Calculated properties

HSE06+D3(BJ) predicts that Hf4ZrS9Te [P3m1] (+1.5% uniaxial strain along [11-20]) has a calculated energy gap of 0.0 eV.